First-principles data

When BaGe<sub>2</sub>NbN<sub>5</sub> (P6<sub>3</sub>mc) is calculated with r²SCAN, the net moment m per formula unit is 0.00 Bohr magnetons. When Ti4ZnAl11 (P4mm) is calculated with r²SCAN, the net moment m per formula unit is 0.00 Bohr magnetons. We ran r²SCAN+rVV10 on cubic strontium difluoride (Fm-3m) and found that its net moment m per formula unit is 0.00 Bohr magnetons. When Tl<sub>3</sub>Co<sub>2</sub>PaO<sub>6</sub> (C2/m) is calculated with r²SCAN+U, the net moment m per formula unit is 0.00 Bohr magnetons. When Na<sub>2</sub>CoAuO<sub>4</sub> (Amm2) is calculated with r²SCAN+U, the net moment m per formula unit is 0.00 Bohr magnetons. We ran PBE on GdMgCuAu (F-43m) and found that its net moment m per formula unit is 0.00 Bohr magnetons. We ran r²SCAN on Sr<sub>2</sub>TiRuO<sub>6</sub> (Fm-3m) (remark: doubtful: two programs disagree under PBEsol) and found that its net moment m per formula unit is 2.0 Bohr magnetons. When LiFeF<sub>4</sub> (Cmmm) is calculated with r²SCAN+rVV10, the net moment m per formula unit is 0.00 Bohr magnetons. When HfZr<sub>4</sub>N<sub>4</sub> (I4/m) is calculated with r²SCAN+rVV10, the net moment m per formula unit is 0.00 Bohr magnetons. When CdSbO<sub>3</sub> (R3) is calculated with r²SCAN, the net moment m per formula unit is 0.00 Bohr magnetons. When La<sub>3</sub>In<sub>4</sub>Ge (I4/mcm) is calculated with r²SCAN, the net moment m per formula unit is 0.00 Bohr magnetons. We ran r²SCAN on Eu<sub>2</sub>OsH<sub>6</sub> (P6<sub>3</sub>mc) and found that its net moment m per formula unit is 14.00 Bohr magnetons. When K<sub>2</sub>RhPu<sub>3</sub>O<sub>12</sub> (P1) is calculated with r²SCAN+U, the net moment m per formula unit is 5.00 Bohr magnetons. When FeRu3Zn2Ge2 (I4mm) is calculated with PBE (remark: another spin order may be lower), the net moment m per formula unit is 2.43 Bohr magnetons. When TaNbCu₂Al₂ (Amm2, #38) is calculated with r²SCAN, the net moment m per formula unit is 0.00 Bohr magnetons. We ran r²SCAN+rVV10 on Cs2CaCl4 (I4/mmm) and found that its net moment m per formula unit is 0.00 Bohr magnetons. We ran PBEsol on Gd<sub>2</sub>Ni<sub>8</sub>SnGe (Immm) (remark: another spin order may be lower) and found that its net moment m per formula unit is 14.21 Bohr magnetons. We ran rVV10+SOC on NbVS<sub>2</sub>Se<sub>2</sub> (P-3m1) (remark: another spin order may be lower) and found that its net moment m per formula unit is 0.81 Bohr magnetons. We ran r²SCAN+D3 on L12 YPd<sub>3</sub> and found that its net moment m per formula unit is 0.00 Bohr magnetons. When NiFeTeO<sub>6</sub> (P4<sub>2</sub>nm) is calculated with r²SCAN+U, the net moment m per formula unit is 0.00 Bohr magnetons. When Y<sub>2</sub>Sc<sub>2</sub>O (P4/mmm) is calculated with r²SCAN+rVV10, the net moment m per formula unit is 0.00 Bohr magnetons. When NaCaPuF<sub>6</sub> (P3) is calculated with r²SCAN (remark: the magnetic order is undecided), the net moment m per formula unit is 0.00 Bohr magnetons. We ran r²SCAN on HfMnCo (Imma) and found that its net moment m per formula unit is 3.56 Bohr magnetons. When Cs3Ag2Cl5 (P-4m2) is calculated with r²SCAN+rVV10, the net moment m per formula unit is 0.00 Bohr magnetons.